First-principles data

Li3SbS3 (Pna21) was studied in DFT-r2SCAN, where its spontaneous polarisation equals 7.7 μC/cm², its switching barrier upper bound equals 19.6 meV/atom, its polar well depth upper bound equals 19.6 meV/atom, its ideal switching field upper bound equals 41.3 MV/cm and its non-polar reference's energy above the crystal equals 19.6 meV/atom.
orthorhombic Li3La3Pd2PtSi3 (#44) (using the Li3Sc3Pd2PtSi3 cell parameters) was studied in AM05 (remark: doubtful), where its hole mass (harmonic mean over directions) equals 0.478 m_e.